Calculated properties

Cl$_{2}$CuF$_{2}$In in No. 99 by PBE+D3(BJ) → cell volume (Z = 1) 101.4 Å³
I$_{2}$IrLa$_{2}$ in No. 164 by vdW-DF-cx → unit-cell volume 169.0 Å³, number of formula units Z 1
defect chalcopyrite cadmium aluminum selenide by vdW-DF-cx → unit cell volume 362.9 Å³, number of formula units Z 2
lead disulfide in No. 140 by DFT-r2SCAN → cell volume (Z = 4) 285.8 Å³, volume per atom 23.82 Å³
CoGe$_{8}$Ir$_{7}$ in No. 146 by SevenNet-0 (machine-learned potential) → volume of the conventional unit cell (hexagonal axes) 749.9 Å³, number of atoms in the cell 48
CMo$_{4}$N$_{4}$Ta in No. 156 by DFT-PBEsol → unit cell volume (Z = 1) 100.9 Å³
Ti2ZrAl5 in I4/mmm by DFT-PBEsol → cell volume 262.1 Å³, number of formula units Z 2, volume per atom 16.38 Å³
AlBaGe in No. 187 by DFT-PBE → conventional cell volume (Z = 1) 86.03 Å³
potassium cyanide in No. 9 by DFT-PBEsol → unit-cell volume 268.9 Å³, number of formula units Z 4, volume per atom 22.41 Å³
Al$_{2}$F$_{5}$H in No. 5 by DFT-PBEsol → unit cell volume (16 atoms) 171.6 Å³, volume per atom 10.72 Å³
Cu$_{2}$Te$_{4}$ZnZr in No. 111 by DFT-r2SCAN → volume of the conventional unit cell (8 atoms) 226.6 Å³, volume per atom 28.32 Å³
AlAsPY in No. 160 by DFT-PBE → volume of the conventional unit cell (hexagonal axes, 12 atoms) 322.0 Å³, volume per atom 26.83 Å³
huntite-type B$_{4}$LaO$_{12}$Sc$_{3}$ by DFT-PBEsol → unit cell volume (hexagonal axes) 663.0 Å³, number of formula units Z 3, volume per atom 11.05 Å³
Cd$_{5}$LuNi in No. 63 by DFT-r2SCAN → cell volume (Z = 4) 580.2 Å³, volume per atom 20.72 Å³
Cs$_{4}$Se$_{4}$V in No. 114 by DFT-r2SCAN → unit cell volume 745.0 Å³, number of formula units Z 2, volume per atom 41.39 Å³
NbSeTe in No. 8 by r²SCAN+D3(BJ) → volume of the conventional unit cell (18 atoms) 446.3 Å³